| Formula | Space group | Functional | Result |
|---|---|---|---|
| Zr2CN | R-3m | DFT (r2SCAN) | unit cell volume (hexagonal axes, 12 atoms) 151.1 Å³ |
| Au2GaAl3 | Pmmm | DFT (PBE) | unit cell volume 116.3 Å³; number of atoms in the cell 6 |
| In3AlAs2Bi2 | P3m1 | hybrid DFT (HSE06) | unit cell volume 252.8 Å³; number of atoms in the cell 8 |
| niobium gallium sulfide (Nb4GaS8) | F-43m | DFT (r2SCAN) | unit cell volume 1009 Å³; number of formula units Z 4 |